Simulation summary

Task: estimate the DFT (PBEsol) result for Mg2AlB6 (space group Cmmm, No. 65).
Answer: unit-cell volume (Z = 2) 163.4 Å³

Q: What does DFT (r2SCAN) give for BCT-zinc oxide?
A: The unit cell volume is 98.75 Å³ and the number of atoms in the cell is 8.

Q: What does r2SCANh give for Ba6Mo5O20(BO3) (space group P-1, No. 2)?
A: The unit cell volume (70 atoms) is 1184 Å³.

Q: What does DFT (PBEsol) give for Mn3PdPt2Ni6 (space group C2/m, No. 12)?
A: The unit cell volume (Z = 2) is 289.5 Å³.

Task: estimate the DFT (r2SCAN) result for EuPdAt4O12 (space group C2, No. 5).
Answer: unit cell volume (36 atoms) 531.0 Å³

Task: estimate the DFT (r2SCAN) result for YMnCo4 (space group F-43m).
Answer: unit cell volume (24 atoms) 335.0 Å³ and volume per atom 13.96 Å³

Q: What does DFT (r2SCAN) give for KCoN (space group P21/c, No. 14)?
A: The unit cell volume is 442.8 Å³ and the number of atoms in the cell is 24.

Q: What does PET-OMAD-S+D3(BJ) (machine-learned potential) give for Y3Al3In2N8 (space group P2/m, No. 10)?
A: The unit cell volume is 187.2 Å³ and the number of atoms in the cell is 16.

Task: estimate the SevenNet-0 (machine-learned potential) result for Ti2RhAl2 (space group R3m, No. 160).
Answer: unit-cell volume (hexagonal axes, 15 atoms) 241.2 Å³ and volume per atom 16.08 Å³

Q: What does DFT (r2SCAN) give for wurtzite gallium arsenide?
A: The unit-cell volume is 91.00 Å³, the number of atoms in the cell is 4 and the volume per atom is 22.75 Å³.

Q: What does DFT (r2SCAN) give for Nb6HgAl (space group P4/nmm, No. 129)?
A: The cell volume is 584.0 Å³ and the number of formula units Z is 4.

Q: What does r2SCAN+D3(BJ) give for BiSb3S3Te3 (space group Cm, No. 8)?
A: The volume of the unit cell (20 atoms) is 584.7 Å³.

Q: What does DFT (r2SCAN) give for LaTl2Sn (space group P4/mmm)?
A: The cell volume V is 114.1 Å³ and the number of formula units Z is 1.

Q: What does MACE-MPA-0 (machine-learned potential) give for CrHfCN (space group P21/c)?
A: The unit cell volume (Z = 4) is 163.8 Å³.

Task: estimate the DFT (PBEsol) result for Hg6Sn2Se7Te (space group Pm, No. 6).
Answer: unit cell volume 385.5 Å³ and number of formula units Z 1

Task: estimate the r2SCAN+rVV10 result for AlB2-type BaGa2 (space group P6/mmm, No. 191).
Answer: unit cell volume (Z = 1) 85.29 Å³

Q: What does hybrid DFT (HSE06) give for Sc2TiZn (space group P4/mmm)?
A: The unit-cell volume (4 atoms) is 79.63 Å³.

Q: What does MACE-MPA-0 (machine-learned potential) give for Zr4RuCu (space group Cmmm, No. 65)?
A: The volume of the unit cell is 232.0 Å³ and the number of atoms in the cell is 12.

Task: estimate the DFT (PBEsol) result for NiCu2 (space group I4/mmm, No. 139).
Answer: unit cell volume (Z = 2) 65.76 Å³

Q: What does DFT (r2SCAN) give for Tl2Ca4Te5 (space group P-3m1, No. 164)?
A: The unit cell volume is 376.8 Å³ and the number of formula units Z is 1.

Q: What does SevenNet-0 (machine-learned potential) give for SiGe (space group Cm)?
A: The unit cell volume is 437.9 Å³, the number of formula units Z is 10 and the volume per atom is 21.89 Å³.

Q: What does DFT (r2SCAN) give for Zr5Si2As2 (space group Cmce, No. 64)?
A: The cell volume V (Z = 4) is 687.2 Å³.

Task: estimate the DFT (PBE) result for SrFe9Si5 (space group P63/mmc, No. 194).
Answer: unit-cell volume (Z = 2) 416.7 Å³ and volume per atom 13.89 Å³

Task: estimate the DFT (PBEsol) result for InCdTiCl6 (space group P312, No. 149).
Answer: conventional cell volume 248.9 Å³, number of atoms in the cell 9 and volume per atom 27.66 Å³

Task: estimate the DFT (PBEsol) result for Hf2TiNiSi8 (space group Pm, No. 6).
Answer: conventional cell volume (12 atoms) 178.6 Å³

Q: What does DFT (r2SCAN) give for ZrFe4Co (space group F-43m, No. 216)?
A: The cell volume is 321.4 Å³, the number of atoms in the cell is 24 and the volume per atom is 13.39 Å³.

Task: estimate the DFT (r2SCAN) result for Zn5NiO6 (space group C2/m, No. 12).
Answer: unit cell volume (24 atoms) 230.6 Å³

Task: estimate the r2SCAN+U result for cesium dimolybdate (space group Cc, No. 9).
Answer: cell volume (Z = 4) 896.7 Å³

Task: estimate the PET-OMAD-S+D3(BJ) (machine-learned potential) result for Ga2Al2Se3S (space group P3m1).
Answer: unit cell volume 357.9 Å³ and number of formula units Z 2

Task: estimate the DFT (r2SCAN) result for KScSeTe (space group R3m).
Answer: unit cell volume (hexagonal axes, 12 atoms) 350.5 Å³ and volume per atom 29.21 Å³

Task: estimate the DFT (r2SCAN) result for zinc indate (space group P4122, No. 91).
Answer: unit cell volume (Z = 4) 353.4 Å³ and volume per atom 12.62 Å³

Task: estimate the DFT-LDA result for GaAlO3 (space group Cm, No. 8).
Answer: volume of the unit cell 195.3 Å³, number of formula units Z 4 and volume per atom 9.767 Å³